crystal; symmetry; method; remark; result
Sc2Mn3Co; C2/m; DFT (r2SCAN); -; "cell volume (Z = 2) 185.5 Å³; volume per atom 15.46 Å³"
germanium dioxide; C222_1, No. 20; PET-OMAD-S (machine-learned potential); -; conventional cell volume (24 atoms) 391.8 Å³
cubic perovskite rubidium germanium bromide; -; TPSS; -; "conventional cell volume 172.4 Å³; number of formula units Z 1"
WPt5Zn4; P4/mmm, No. 123; DFT (r2SCAN); -; "cell volume 144.1 Å³; number of atoms in the cell 10; volume per atom 14.41 Å³"
double perovskite cesium sodium scandium chloride; Fm-3m, No. 225; hybrid DFT (HSE06); -; "cell volume 1189 Å³; number of atoms in the cell 40"
TiPt4Al; Cmmm, No. 65; EAM (force field); doubtful: it relaxed to a cell whose proportions differ from the given one's by over 8%; cell volume (12 atoms) 185.4 Å³
C6H12Cl2HgN4O3; P-1, No. 2; r²SCAN+D3(BJ); doubtful: the cell isn't fully relaxed; "volume of the conventional unit cell 581.2 Å³; number of formula units Z 2"
Y3Si4; Cmcm, No. 63; r²SCAN+rVV10; -; "unit cell volume 584.1 Å³; number of formula units Z 4"
Zn5S4Te; I-4; DFT (r2SCAN); -; "cell volume V 422.9 Å³; number of atoms in the cell 20"
NdReOsB2; F222, No. 22; DFT (r2SCAN); -; unit cell volume (Z = 8) 610.4 Å³
Ca3LaGaSb4; P2_1/c, No. 14; DFT (r2SCAN); -; cell volume V (72 atoms) 2264 Å³
Sc4Au3In; R-3m, No. 166; DFT (r2SCAN); -; "cell volume (hexagonal axes) 481.9 Å³; number of formula units Z 3"